Simulation summary

PET-OMAD-S (machine-learned potential) run on Ru2Pt (P-3m1, no. 164) finished: unit cell volume = 41.72 Å³, number of atoms in the cell = 3, volume per atom = 13.91 Å³
r²SCAN run on Cs2ZnCoO4 (Cmc21, no. 36) finished: unit cell volume (Z = 4) = 618.2 Å³, volume per atom = 19.32 Å³
r²SCAN run on Hf3Ir2Ga3 (P-62m) finished: unit cell volume = 143.0 Å³, number of atoms in the cell = 8
SevenNet-l3i5 (machine-learned potential) run on Co2InAg3Cu4 (Amm2, no. 38) (remark: doubtful: it relaxed to a cell whose proportions differ from the given one's by over 8%) finished: unit cell volume = 294.4 Å³, number of formula units Z = 2
AM05 run on LiAu2Si (Fm-3m, no. 225) finished: unit cell volume (16 atoms) = 235.5 Å³, volume per atom = 14.72 Å³
SevenNet-0 (machine-learned potential) run on Ag2UF6 (P-62m) finished: unit cell volume = 131.8 Å³, number of atoms in the cell = 9
PET-MAD-S 1.6 (machine-learned potential) run on InPt2Te3 (P-3m1, no. 164) finished: unit cell volume = 148.8 Å³, number of formula units Z = 1
PBEsol run on HfCoAl5 (P4/mmm, no. 123) finished: unit cell volume = 109.7 Å³, number of atoms in the cell = 7, volume per atom = 15.67 Å³
HSE06 run on InAl3P4 (Cm, no. 8) finished: unit cell volume = 347.0 Å³, number of formula units Z = 2
PET-MAD-S 1.6 (machine-learned potential) run on Al3PAs2 (Imm2, no. 44) finished: unit cell volume = 265.3 Å³, number of formula units Z = 2
WC run on HfMnRhCo (F-43m, no. 216) finished: unit cell volume (16 atoms) = 229.5 Å³, volume per atom = 14.34 Å³
r²SCAN+rVV10 run on La2Pt2O7 (Fd-3m, no. 227) finished: unit cell volume (88 atoms) = 1161 Å³